formula  symmetry  functional  result
strontium (Sr)  Im-3m, no. 229  DFT-PBEsol  volume of the conventional unit cell 101.8 Å³; number of atoms in the cell 2; volume per atom 50.90 Å³
ScNi4In  F-43m  DFT-PBEsol  volume of the conventional unit cell (24 atoms) 315.1 Å³
ScB₅N₆  P-6m2, no. 187  rVV10  volume of the conventional unit cell (12 atoms) 122.5 Å³; volume per atom 10.21 Å³
neodymium diantimonide (NdSb₂)  Cmce, no. 64  r²SCAN+rVV10  volume of the conventional unit cell (Z = 8) 701.8 Å³
Ga₅In₂As₅Sb₂  R3m, no. 160  DFT-r2SCAN  volume of the conventional unit cell (hexagonal axes, Z = 3) 1098 Å³
CuPt-type AlInP₂  -  PET-OMat-S (machine-learned potential)  volume of the conventional unit cell (hexagonal axes, 12 atoms) 282.0 Å³
LaSb₂B₂N  I4/mmm, no. 139  PET-OMAD-S (machine-learned potential)  volume of the conventional unit cell 220.0 Å³; number of atoms in the cell 12
Mn₅Ti₃B₂  P4/mbm, no. 127  DFT-r2SCAN  volume of the conventional unit cell (Z = 2) 237.6 Å³
Sr4Hf2ZrSnO12  P2/m  MACE-MPA-0 (machine-learned potential)  volume of the conventional unit cell (20 atoms) 279.6 Å³
AgPd₃Sr₂Sb₄  P-4m2, no. 115  DFT-r2SCAN  volume of the conventional unit cell (10 atoms) 240.1 Å³
Pd2Zn5  C2/c  DFT-r2SCAN  volume of the conventional unit cell (28 atoms) 392.8 Å³; volume per atom 14.03 Å³
BeBiCl₅  C2/c, no. 15  r²SCAN+rVV10  volume of the conventional unit cell (Z = 8) 1422 Å³
Co₂Sc₆Si  Immm, no. 71  DFT-r2SCAN  volume of the conventional unit cell (36 atoms) 684.4 Å³
Mn₂ScLaO₆  P-3m1, no. 164  DFT-PBEsol  volume of the conventional unit cell 124.4 Å³; number of atoms in the cell 10; volume per atom 12.44 Å³
Al₄CuPtCa₂  Amm2, no. 38  DFT-r2SCAN  volume of the conventional unit cell (16 atoms) 312.3 Å³
Sn₂PdAu₂Sb  P-4m2, no. 115  DFT-PBE  volume of the conventional unit cell (Z = 1) 143.6 Å³
Ti₂HfO₆  P-31m, no. 162  DFT-r2SCAN  volume of the conventional unit cell (9 atoms) 98.55 Å³
Zn₂CdMgO₄  R3m, no. 160  PET-OMat-S (machine-learned potential)  volume of the conventional unit cell (hexagonal axes) 321.7 Å³; number of formula units Z 3
ZnNbF6  Fm-3m  vdW-DF-C09  volume of the conventional unit cell (32 atoms) 502.6 Å³
Al₂GaInN₄  Pm, no. 6  DFT-r2SCAN  volume of the conventional unit cell 94.36 Å³; number of formula units Z 1
Pb₂BeSSe₂  P-3m1, no. 164  DFT-PBEsol  volume of the conventional unit cell (6 atoms) 134.3 Å³
wurtzite gallium antimonide  P6₃mc, no. 186  r²SCAN+rVV10  volume of the conventional unit cell 113.6 Å³; number of atoms in the cell 4
SnTi₃B  P6₃/mmc, no. 194  DFT-r2SCAN  volume of the conventional unit cell 155.6 Å³; number of formula units Z 2; volume per atom 15.56 Å³
Co₂CaGeO₆  C2/m, no. 12  DFT-r2SCAN  volume of the conventional unit cell 226.8 Å³; number of atoms in the cell 20; volume per atom 11.34 Å³